Simulation summary

Hf₂Ti₃N₄ (space group P-3m1, trigonal); r2SCAN; reflectivity at 450 nm: 42 %; reflectivity at 550 nm: 51 %; reflectivity at 633 nm: 59 %; reflectivity at 650 nm: 59 %
La₃Se₅ (space group P6₃/mcm, hexagonal); r2SCAN+rVV10; reflectivity at 450 nm: 32 %; reflectivity at 550 nm: 26 %; reflectivity at 633 nm: 23 %; reflectivity at 650 nm: 22 %
YPdP (space group Pnma); r2SCAN; reflectivity at 450 nm: 46 %; reflectivity at 550 nm: 46 %; reflectivity at 633 nm: 46 %; reflectivity at 650 nm: 45 %
BaLaAg₂Sb₂ (space group P-3m1, trigonal); r2SCAN+rVV10; reflectivity at 450 nm: 40 %; reflectivity at 550 nm: 48 %; reflectivity at 633 nm: 49 %; reflectivity at 650 nm: 48 %
YIrB4 (space group I4/mmm); r2SCAN; reflectivity at 450 nm: 45 %; reflectivity at 550 nm: 44 %; reflectivity at 633 nm: 42 %; reflectivity at 650 nm: 42 %
LaNiCuGa₂ (space group P4/nmm, tetragonal); r2SCAN; reflectivity at 450 nm: 49 %; reflectivity at 550 nm: 52 %; reflectivity at 633 nm: 59 %; reflectivity at 650 nm: 60 %
Sc2PdZn (space group Fm-3m); r2SCAN; reflectivity at 450 nm: 31 %; reflectivity at 550 nm: 28 %; reflectivity at 633 nm: 48 %; reflectivity at 650 nm: 51 %
TiCo₃Ga₂ (space group P4/mmm, tetragonal); r2SCAN; reflectivity at 450 nm: 51 %; reflectivity at 550 nm: 50 %; reflectivity at 633 nm: 49 %; reflectivity at 650 nm: 49 %
LaAgGa (space group P-6m2, hexagonal); r2SCAN; reflectivity at 450 nm: 50 %; reflectivity at 550 nm: 56 %; reflectivity at 633 nm: 58 %; reflectivity at 650 nm: 59 %
HfZr2Bi3 (space group Cmcm); r2SCAN+rVV10; reflectivity at 450 nm: 46 %; reflectivity at 550 nm: 50 %; reflectivity at 633 nm: 51 %; reflectivity at 650 nm: 51 %
FeCuZn₄ (space group Cmmm, orthorhombic); r2SCAN; reflectivity at 450 nm: 59 %; reflectivity at 550 nm: 57 %; reflectivity at 633 nm: 56 %; reflectivity at 650 nm: 56 %
CaRhIrP2 (space group C2/m); r2SCAN; reflectivity at 450 nm: 43 %; reflectivity at 550 nm: 40 %; reflectivity at 633 nm: 41 %; reflectivity at 650 nm: 41 %
Mg₂AuGe (space group P4/mmm, tetragonal); r2SCAN; reflectivity at 450 nm: 74 %; reflectivity at 550 nm: 87 %; reflectivity at 633 nm: 91 %; reflectivity at 650 nm: 91 %
SrRuZn₃ (space group Pm-3m, cubic); r2SCAN; reflectivity at 450 nm: 44 %; reflectivity at 550 nm: 29 %; reflectivity at 633 nm: 20 %; reflectivity at 650 nm: 21 %
PtSn₂ (space group Pnnm, orthorhombic); r2SCAN; reflectivity at 450 nm: 54 %; reflectivity at 550 nm: 44 %; reflectivity at 633 nm: 46 %; reflectivity at 650 nm: 47 %
BaMg₂Pt₃ (space group P6/mmm, hexagonal); r2SCAN; reflectivity at 450 nm: 46 %; reflectivity at 550 nm: 51 %; reflectivity at 633 nm: 64 %; reflectivity at 650 nm: 66 %
Sc₃Au₂Al₄ (space group C2/m, monoclinic); r2SCAN; reflectivity at 450 nm: 41 %; reflectivity at 550 nm: 49 %; reflectivity at 633 nm: 53 %; reflectivity at 650 nm: 54 %
ScHfRh (space group P4/nmm, tetragonal); r2SCAN; reflectivity at 450 nm: 46 %; reflectivity at 550 nm: 53 %; reflectivity at 633 nm: 52 %; reflectivity at 650 nm: 52 %
Pb₂AsI (space group R-3m, rhombohedral); r2SCAN+rVV10; reflectivity at 450 nm: 58 %; reflectivity at 550 nm: 53 %; reflectivity at 633 nm: 49 %; reflectivity at 650 nm: 49 %
MgZrNi (space group Cmcm, orthorhombic); r2SCAN; reflectivity at 450 nm: 50 %; reflectivity at 550 nm: 54 %; reflectivity at 633 nm: 62 %; reflectivity at 650 nm: 62 %
Sc2AuGa (space group Fm-3m); r2SCAN; reflectivity at 450 nm: 43 %; reflectivity at 550 nm: 42 %; reflectivity at 633 nm: 40 %; reflectivity at 650 nm: 41 %
Hf₂ZrAl₂ (space group P4/mbm, tetragonal); r2SCAN; reflectivity at 450 nm: 42 %; reflectivity at 550 nm: 42 %; reflectivity at 633 nm: 46 %; reflectivity at 650 nm: 46 %
Ca₂AgGe₂Si (space group Fmmm, orthorhombic); r2SCAN; reflectivity at 450 nm: 49 %; reflectivity at 550 nm: 46 %; reflectivity at 633 nm: 41 %; reflectivity at 650 nm: 41 %
Y₃Ni₂Pd (space group P4/mmm, tetragonal); r2SCAN; reflectivity at 450 nm: 41 %; reflectivity at 550 nm: 45 %; reflectivity at 633 nm: 50 %; reflectivity at 650 nm: 52 %